compound	symmetry	method	remark	result
NbMoN₂	P6₃/mmc	MACE-MPA-0 (machine-learned potential)	-	unit cell volume 84.04 Å³; number of formula units Z 2; volume per atom 10.50 Å³
Ni₂GaAlS₅	P3̄m1	r²SCAN+rVV10	-	unit cell volume 325.4 Å³; number of atoms in the cell 18
Sr4NiO6	R-3c	r²SCAN+U	-	unit cell volume (hexagonal axes) 938.5 Å³; number of atoms in the cell 66
MnInAl₂	I4/mmm	HSE06	doubtful	cell volume 146.4 Å³; number of atoms in the cell 8
Hf2Mo2C3	R-3m	r2SCAN	-	unit cell volume (hexagonal axes) 260.4 Å³; number of atoms in the cell 21
ZnAl₂GeN₄	I4̄2m	r²SCAN+rVV10	-	cell volume V (Z = 2) 172.8 Å³
KRbAg₂O₄	Amm2	MACE-MPA-0 (machine-learned potential)	-	unit cell volume 339.6 Å³; number of formula units Z 2
CsSc₂OTe₂	P4/mmm	r2SCAN	-	unit cell volume (6 atoms) 167.3 Å³; volume per atom 27.88 Å³
ordered PbS₀.₅Se₀.₅	R3̄m	LDA	-	unit cell volume (hexagonal axes, 12 atoms) 313.1 Å³; volume per atom 26.09 Å³
Cd₂Hg₃STe₄	Cm	PBEsol	-	unit-cell volume 646.1 Å³; number of formula units Z 2
UNbB₂	Cmcm	r2SCAN	-	unit cell volume 223.8 Å³; number of formula units Z 4; volume per atom 13.99 Å³
ZrAgAl	P6̄m2	LDA	-	cell volume (Z = 1) 53.29 Å³
TbRuAsO	P4/nmm	r2SCAN	-	unit cell volume (Z = 2) 131.2 Å³
CaAu2Ge2	I4/mmm	r2SCAN	-	conventional cell volume 204.4 Å³; number of atoms in the cell 10
NbRu5	Cmmm	r2SCAN	-	cell volume V 171.7 Å³; number of formula units Z 2; volume per atom 14.31 Å³
In₃GaTeSe₂S	Pm	PET-MAD-S 1.6 (machine-learned potential)	-	cell volume 218.4 Å³; number of formula units Z 1; volume per atom 27.30 Å³
Sr₂MnZrO₆	Fm3̄m	r²SCAN+U	-	volume of the conventional unit cell 496.4 Å³; number of formula units Z 4; volume per atom 12.41 Å³
vacancy-ordered double perovskite Rb₂SeBr₆	-	PBE	-	unit cell volume 1279 Å³; number of formula units Z 4
NaLaHf₂O₆	I4̄2m	PBE	-	conventional cell volume 272.2 Å³; number of atoms in the cell 20
ThCuAsO	P4/nmm	r2SCAN	-	volume of the unit cell (8 atoms) 132.9 Å³; volume per atom 16.61 Å³
LaZn₃Ti₄O₁₂	Im3̄	r²SCAN+U	-	unit-cell volume 424.0 Å³; number of formula units Z 2
MgZn₃TeS₃	Pmn2₁	r²SCAN+rVV10	-	conventional cell volume 354.7 Å³; number of formula units Z 2
MgTl2SiSe4	I-42m	PET-MAD-S 1.6 (machine-learned potential)	-	unit cell volume (Z = 2) 432.4 Å³
CaGeO3 perovskite	Pnma	r²SCAN+rVV10	-	conventional cell volume (Z = 4) 205.6 Å³
LaRh2Zn2	I4/mmm	PBE	-	conventional cell volume (Z = 2) 189.0 Å³
pyrochlore Sc₂Ge₂O₇	-	r2SCAN	-	cell volume (Z = 8) 888.8 Å³
Fe₆Si₂P	P6̄2m	PBE	-	cell volume V 103.0 Å³; number of formula units Z 1
Zr₄TiZn₅	P4/mmm	r2SCAN	-	cell volume V 177.2 Å³; number of formula units Z 1; volume per atom 17.72 Å³
Ta₃Pt₅Sb₅	C2	r2SCAN	-	unit cell volume 597.2 Å³; number of formula units Z 2
LiIn	Fd3̄m	BLYP	-	volume of the unit cell (16 atoms) 349.3 Å³
ZrB₃	P3̄m1	r2SCAN	-	conventional cell volume 382.0 Å³; number of atoms in the cell 40
Ba2ScSbS6	Fm-3m	PET-OMat-S (machine-learned potential)	-	volume of the conventional unit cell 1017 Å³; number of formula units Z 4; volume per atom 25.43 Å³